Formula & Space group & Case & Method & Remark & Result & experiment \\
\hline
tetragonal Yb5Cu2Cd & I4/mcm & - & r2SCAN & - & formation enthalpy -0.24 eV/atom & - \\
beta-MnB4O7 & - & at 300 K & r2SCAN+U & - & median mean free path Λ of thermal energy carriers 130 nm; median heat-carrier speed 5.2 km s⁻¹; τ_median of heat-conducting phonons 19 ps & - \\
monoclinic TlAgSe & P21/m & - & r2SCAN & - & D_calc 8.38 g cm⁻³; cohesive energy per atom 2.81 eV/atom & TlAgSe (TiNiSi type, Pnma): density = 8.93 g/cm³ (X-ray diffraction) \\
orthorhombic CaSn2Te3 & Immm & (100)-oriented surface, 11.2 Å film & HSE06 & - & surface ionization potential 4.31 eV & - \\
tetragonal BeHg2ZnTe4 & P-4m2 & - & HSE06 & - & atomic volume 30.1 Å³/atom & - \\
Pd9Al2Cd & P-3m1 & on the lattice of Pd9CdIn2 & r2SCAN & - & lowest zone-center optical phonon frequency (negative if imaginary) -31.73 1/cm & - \\
cuprite (Cu2O) & - & - & r2SCAN & - & ΔE_hull 27 meV/atom; cohesive energy per atom 4.03 eV/atom; D_calc 6.21 g cm⁻³ & cohesive energy = 1094.4 kJ/mol (standard enthalpy of atomisation at 298 K), density = 6.1 g/cm³ (Cu2O type, 293 K, X-ray density) \\
TiTe2/MoSSe monolayer (Se side down) junction & - & - & r2SCAN+rVV10 with HSE06 band edges & this method failed a lab check: a barrier's change between two contacts, against spectra & electron barrier height 1.30 eV; hole barrier height 0.643 eV & - \\
hexagonal Nb2MoAlC2 & P63mc & - & PBEsol & - & DOS near EF (about ±0.4 eV) 0.401 states/eV per atom; arithmetic mean of the Voigt and Reuss shear moduli 143.3 GPa; Hill Young's modulus EH 354.8 GPa; elastic stiffness coefficient c11 417.5 GPa; elastic stiffness coefficient c12 145.5 GPa; elastic stiffness coefficient c13 134.6 GPa & - \\
MoAl & P4/nmm & - & r2SCAN & - & abs. cross section per particle volume (small sphere in water, 400–700 nm) 5.2 μm²/μm³; abs. cross section per particle volume (small sphere in water, 700–1350 nm) 4.0 μm²/μm³ & - \\
chalcopyrite InGaP2 & - & P_Ga center, in the growth that favours it most & r2SCAN with HSE06 band edges & - & defect formation enthalpy with the Fermi energy at midgap 1.69 eV & - \\
orthorhombic NaBeCrTe3 & Cmcm & - & r2SCAN+rVV10 & - & formation enthalpy -0.57 eV/atom & - \\